First-principles data

Calculations on tetragonal PH<sub>4</sub>Br [P4/nmm] with r2SCAN+rVV10 yield an E<sub>form</sub> of -0.23 eV per atom. Measurements on PH4Br (P4/nmm) find a formation enthalpy of -128 kJ/mol.
Calculations on TaTe2 on InGaP2(001) with r2SCAN yield an interface energy per unit area of 0.59 J/m^2.
Calculations on rhombohedral Bi<sub>26</sub>ThTe<sub>11</sub>Se<sub>8</sub>S<sub>3</sub> [R3] with vdW-DF-cx yield a ρ<sub>calc</sub> of 8.32 g cm⁻³, an energy above the lowest-energy combination of other phases of 56 meV per atom and a DOS at E<sub>F</sub> of 0.23 per eV per atom.
With r2SCAN, we obtain for Mg3AgAu4 [P4/mmm] a V/N of 17.4 Å³/atom.
Calculations on H in an interstitial position in trigonal AgScSe<sub>2</sub> [P-3m1] (in the growth regime where the defect forms most readily) with r2SCAN with HSE06 band edges yield a formation energy E<sub>f</sub> of the defect with charge +1 for a Fermi level at the top of the valence band of 1.27 eV, a formation energy E<sub>f</sub> of the defect with charge -1 for a Fermi level at the top of the valence band of 2.76 eV and a formation energy E<sub>f</sub> of the defect with charge -2 for a Fermi level at the top of the valence band of 4.74 eV.
With r2SCAN, we obtain for rhombohedral YHfN<sub>2</sub> [R-3m] an elastic shear modulus of 164 GPa and a Young's modulus E of 396 GPa.
With r2SCAN + SOC, we obtain for electrons in Ba3SrNb2O9 [P63/mmc] a S (600 K, doping 1e+18 cm⁻³) of -752 uV/K, a S (600 K, doping 1e+19 cm⁻³) of -554 uV/K, a S (600 K, doping 1e+20 cm⁻³) of -356 uV/K and a S (600 K, doping 1e+21 cm⁻³) of -165 uV/K.
Calculations on a neutral missing Zn atom in tetragonal CdZnSi<sub>2</sub>As<sub>4</sub> [I-4] (at the Zn-rich extreme) with r2SCAN yield an E<sub>f</sub> (unrelaxed) of 2.90 eV and a ΔM<sub>tot</sub> of 0.0 μ_B.
With r2SCAN with HSE06 band edges, we obtain for In substituting for Si in β-SiB<sub>3</sub> (8h site at (0, 0.15, 0.0)) an E(0/+) - E<sub>VBM</sub> of 0.79 eV, a donor ionization energy (0/+) of 1.39 eV, an acceptor ionization energy (-/0) of 1.49 eV and an E<sub>CBM</sub> - E(-/0) of 0.69 eV.
With r2SCAN+rVV10, we obtain for monoclinic NaGa<sub>2</sub>PaBr<sub>8</sub> [P2/m] a ΔE<sub>hull</sub> of 111 meV per atom, an energy of cohesion of 3.38 eV per atom, a ρ<sub>calc</sub> of 4.22 g cm⁻³ and an energy of formation including the spin-orbit interaction of -1.227 eV per atom.
With r2SCAN, we obtain for hexagonal Sr<sub>2</sub>Au<sub>3</sub>Al<sub>6</sub> [P-62m] a Sr 4d PDOS at E<sub>F</sub> (states/eV/Sr atom) of 0.34, an Au 5d PDOS at E<sub>F</sub> (states/eV/Au atom) of 0.071 and an Al 3p PDOS at E<sub>F</sub> (states/eV/Al atom) of 0.37.
With PBEsol, we obtain for BaPtZn [P63/mmc] (remark: without LO-TO splitting) a highest optical phonon frequency at Γ of 182 cm^-1.